DFT results

formula & space group & functional & elastic shear modulus [GPa] & E [GPa] & ν & ρ [g/cm³] & bulk modulus B [GPa] & A^U \\
\hline
Y3Al4Sn2 & P-62m & r²SCAN & 42.3 & 107 & 0.26 & 5.03 & 74.5 & 0.24 \\